{"compound": "Mg2CuO3 (magnesium copper oxide)", "space_group": "Immm", "method": "MACE-MPA-0 (machine-learned potential)", "cell volume V [Å³]": 115.6, "number of atoms in the cell": 12}
{"compound": "intermetallic Cr2FePtNi2", "space_group": "P4mm", "method": "MACE-MPA-0 (machine-learned potential)", "volume of the unit cell [Å³]": 74.19, "number of atoms in the cell": 6, "volume per atom [Å³]": 12.36}
{"compound": "intermetallic RuAl7", "space_group": "Pmmm", "method": "LDA", "cell volume V [Å³]": 119.8, "number of atoms in the cell": 8}
{"compound": "MnSrGe2S6", "space_group": "C2/c", "method": "r²SCAN+rVV10", "volume of the conventional unit cell (40 atoms) [Å³]": 988.4}
{"compound": "TlScGeCl6", "space_group": "P312", "method": "HSE06", "unit cell volume [Å³]": 281.2, "number of atoms in the cell": 9}
{"compound": "Cu2InGaO4 (copper indium gallium oxide)", "space_group": "P2/m", "method": "PBE", "unit cell volume [Å³]": 103.9, "number of formula units Z": 1}
{"compound": "Zr2SbN2", "space_group": "P-3m1", "method": "r²SCAN", "unit cell volume (5 atoms) [Å³]": 84.55}
{"compound": "Li2YbGdF8 (lithium ytterbium gadolinium fluoride)", "space_group": "I-4", "method": "PBEsol", "unit-cell volume [Å³]": 282.5, "number of formula units Z": 2}
{"compound": "Sc3AlN4 (scandium aluminum nitride)", "space_group": "C2/m", "method": "vdW-DF2", "volume of the conventional unit cell [Å³]": 180.1, "number of formula units Z": 2, "volume per atom [Å³]": 11.26}
{"compound": "La2OS2", "space_group": "P4/nmm", "method": "r²SCAN+D3(BJ)", "conventional cell volume (10 atoms) [Å³]": 239.5, "volume per atom [Å³]": 23.95}
{"compound": "intermetallic Pt7Au", "space_group": "Fm-3m", "method": "HSE06", "cell volume V [Å³]": 492.6, "number of atoms in the cell": 32, "volume per atom [Å³]": 15.39}
{"compound": "Cs2TeSeS", "space_group": "Cc", "method": "r²SCAN+rVV10", "volume of the unit cell (Z = 4) [Å³]": 741.0}